Calculated properties

* Mn6Co5Ni in Immm: GGA-PBEsol total magnetic moment 24.87 μB per formula unit
* HfNiSi in P-62m: r²SCAN total magnetic moment 0.00 μB per formula unit
* Hf2V3Os in P63/mmc: r²SCAN total magnetic moment 0.00 μB per formula unit
* KNaHgO2 in P4/nmm: r²SCAN total magnetic moment 0.00 μB per formula unit
* MgTaCo4Ga2 in P4/mmm: LDA (remark: another spin order may be lower) total magnetic moment 0.75 μB per formula unit
* Ac3Pt5 in P-62m: r²SCAN total magnetic moment 0.00 μB per formula unit
* HfZr2Co4As4 in Pm: r²SCAN total magnetic moment 0.00 μB per formula unit
* Fe10InSn in C2/m: r²SCAN (remark: another spin order may be lower) total magnetic moment 26.39 μB per formula unit
* NaLaMgWO6 in P21: r²SCAN+U total magnetic moment 0.00 μB per formula unit
* TaCrAl in Amm2: r²SCAN total magnetic moment 0.00 μB per formula unit
* NaPuSiS4 in P-1: r²SCAN total magnetic moment 5.00 μB per formula unit
* LiBeGa3As4 in I222: r²SCAN total magnetic moment 0.00 μB per formula unit